{"compound": "SrSiN2", "space_group": "P2_1/c", "system": "S_N, Wyckoff site 4e at 0.29, 0.09, 0.92, growth conditions giving the lowest defect formation energy", "method": "r²SCAN with HSE06 band edges", "remark": "further charges may be stable", "energy of defect formation with the Fermi level at the gap centre [eV]": 3.21}
{"compound": "InP", "system": "In_P, growth conditions most conducive to defect formation", "method": "r²SCAN+rVV10 with HSE06 band edges", "energy of defect formation with the Fermi level at the gap centre [eV]": 2.26}
{"compound": "Ga2Te5", "space_group": "Cc", "system": "V_Ga, 4a site at x = 0.0, y = 0.39, z = 0.66, growth conditions giving the lowest defect formation energy", "method": "r²SCAN+rVV10 with HSE06 band edges", "energy of defect formation with the Fermi level at the gap centre [eV]": 0.94}
{"compound": "Mg3(BO3)F3", "space_group": "P63/m", "system": "O vacancy, in the growth that favours it most", "method": "r²SCAN with HSE06 band edges", "remark": "further charges may be stable", "energy of defect formation with the Fermi level at the gap centre [eV]": 2.32}